Simulation summary

SnAl2O5 (Cmcm, #63) by r²SCAN → relative change in cell parameter a (%) for a relative volume change of 1% 0.27, Δb/b (%) per 1% ΔV/V 0.31, percentage change in lattice constant c for a volume change of 1% 0.41
VZrTiS6 (P3m1, #156) by rev-vdW-DF2 → V/N 19 Å3/atom
WMoRu3Ir3 (Amm2) by r²SCAN → V/N 14 Å3/atom
hexagonal Ru(0001)/cubic InP(110) interface, fit 4 by r2SCAN+rVV10 with HSE06 band edges (remark: this method failed a lab check: a barrier's change between two metals on one substrate) → barrier height Φ_Bn 0.0993 eV, barrier height Φ_Bp 1.28 eV; vs expt.: Ru on InP: Schottky barrier for holes = 0.57 eV ((100) face, p-type, in air)
Cu2SbTe (P-6m2) by GGA-PBEsol → electrical resistivity at 300 K 11 uOhm cm
AgCuCaGe2 (I-4m2, #119) by r²SCAN (remark: metallic, and in good metals electrons carry most of the heat) → B/G 2.19, longitudinal elastic wave velocity (v_l) 4.52 km s⁻¹, transverse sound velocity 2.41 km s⁻¹, Debye-averaged speed of sound 2.69 km s⁻¹, Debye temperature 301 K, minimum lattice thermal conductivity κ_min 0.73 W/mK
C6H14Mo2N2O8S4Zn (P2_1, #4) by r2SCAN+rVV10 → Zn-site V_zz -5.38 ×10²¹ V/m², (V_xx − V_yy)/V_zz at the Zn site 0.52, absolute value of the nuclear quadrupole coupling constant of zinc 15.9 MHz, highest pure quadrupole resonance frequency of zinc 4.54 MHz
half-Heusler IrTaGe, +1% isotropic strain within the (110) plane by r²SCAN → ε(0) 24
C4H16Cl2N2O10 (P2_1/c, #14) by r2SCAN with spin–orbit coupling → spin splitting of the valence band 0.00 meV, valence-band spin-splitting strength α_v 0.00 eV Å, conduction band spin-splitting energy 0.00 meV, conduction-band spin-splitting coefficient α 0.00 eV Å
(100)-oriented Cu2BaSi surface (Pmmn, #59), thickness t = 4.2 Å by r2SCAN+SOC (remark: doubtful: it includes the strain energy of another functional's geometry) → surface energy 0.9 J m⁻²
P2/c GdTaO4(001) on Cmcm Ta3N5(110) by r2SCAN+rVV10 → work of separation W_sep 1.49 J m⁻², minimum interfacial distance 2.01 angstrom, interface dipole Δ -0.361 eV
Pd6AlSn (P4/mmm) by r²SCAN → real part of the dielectric function at 633 nm -3.9, imaginary part of the relative permittivity at 633 nm 34
AuCu3-type Pt3Y by the bands' velocities (r2SCAN, with PBEsol's spin-orbit correction) → bare plasma frequency from the r2SCAN functional, after any correction for spin-orbit effects 4.57 eV
VCo3 (Pm-3m), (111) surface, ending in VCo3 over VCo3 by r²SCAN → local moment on the cobalt atoms nearest the surface 1.61 μ_B, local moment on the vanadium atoms nearest the surface 1.70 μ_B
Al5SiTe4 (I4/m, #87) by HSE → V/N 23 Å3/atom
Al13Pd2 (P-1, #2) by r²SCAN → B_0 107 GPa
InMgAg2S4 (I-4, #82) by r²SCAN → real part of the dielectric function at 633 nm 3.7, imaginary part of the relative permittivity at 633 nm 0.69
NiRhZn3 (Cmcm) by r²SCAN → absorptive part of the interband relative permittivity at 3 eV 9.3, absorptive part of the interband relative permittivity at 5 eV 8.4
KScSn2Br8 (P2/m) by r2SCAN+rVV10 → ΔE_f -1.3 eV atom⁻¹
PaNiKO4 (Imma, #74) by r2SCAN+U → electron m* (∥ a) 14 mₑ, electron effective mass along the b axis 20 mₑ, conduction-band effective mass along c 44 mₑ
ScCsGeBr6 (P312, #149) by r2SCAN+rVV10 → valence-band separation E_v1 − E_v2 0.91 eV
La2CaS4 (I-42d, #122) by r²SCAN → most intense Raman peak 170 cm⁻¹, area percentage of the strongest Raman peak 37, Raman scattering efficiency of the most intense mode 540 ×10⁻⁹ per cm per sr, combined scattering efficiency of all Raman-active modes 1400 ×10⁻⁹ per cm per sr, mean optical dielectric constant 6.63
FeMo3V4 (P4/mmm, #123) by r²SCAN → V 3d electron count per atom (filled states) 3.9, occupied V 3d band centre relative to E_F -1.83 eV, Mo 4d electron count per atom (filled states) 5.4, occupied Mo 4d band centre relative to E_F -2.28 eV, Fe 3d electron count per atom (filled states) 6.7, occupied Fe 3d band centre relative to E_F -2.82 eV
Rh6RuMg (P4/mmm, #123) by r²SCAN → ⟨q_Bader⟩(Mg) 1.61 e, ⟨q_Bader⟩(Ru) 0.27 e, ⟨q_Bader⟩(Rh) -0.31 e
Ti5B6 (Cmmm, #65), boron vacancy diffusion, path: the easiest that leads in all three directions by r2SCAN on a learned potential's paths → migration barrier E_m for 3D percolation 5.99 eV
Fe2Mn7O6 (C2/m, #12) by HSE (remark: doubtful: the run may have ended in a false, metastable or unconverged electronic or spin state) → ΔE_f -1.1 eV atom⁻¹
Ta4Mo (I4/m) by r²SCAN → 16 component of the elastic stiffness tensor in Voigt notation 7.4 GPa
Zn5Pd4Rh (P4/mmm, #123), zinc-site gallium (Ga_{Zn}) (site 1 of 3), 1/20 substitution by r²SCAN → a 3.057 angstrom, cell length c 14.77 angstrom, mean dopant-site bond length (CN = 8) 2.605 angstrom, relative variation of the volume per atom 0.224 %
IrRhMoV (Pmmm, #47) by r²SCAN → B_0 293 GPa
ZnPt3Ca2Si4 (P-4m2, #115) by r²SCAN → electrical resistivity along the a axis at room temperature 20 uOhm cm, c-axis resistivity at room temperature 41 uOhm cm
TiSi2C3 (P63mc) by GGA-PBEsol → minimum optical phonon frequency ω_min at the Γ point (imaginary modes negative) 49.45 cm⁻¹, mean electronic dielectric constant ε_∞ 11.40, average lattice thermal conductivity at room temperature 118.3 W/mK, κ_L (⊥ c, 300 K) 152.5 W/mK, lattice thermal conductivity in the c direction at room temperature 49.86 W/mK, direction-averaged lattice contribution to the thermal conductivity at room temperature with every element isotopically pure 133.0 W/mK
HfSe2Br2 (C2/m, #12) by vdW-DF-cx (remark: doubtful: it includes the strain energy of another functional's geometry) → ΔE_f -1.3 eV atom⁻¹